Calculated properties

linnaeite (Co$_3$S$_4$)
functional: r2SCAN+D4
μ$_{spin}$(Co): 1.96 Bohr magnetons